Simulation summary

Task: estimate the HSE06 result for Bi2CdO4 in I4_1/amd.
Answer: cell volume V 2033 Å³, number of formula units Z 16 and volume per atom 18.15 Å³

Task: estimate the r²SCAN result for MgSc3Pd2 in P4/mmm.
Answer: cell volume V 117.2 Å³, number of atoms in the cell 6 and volume per atom 19.53 Å³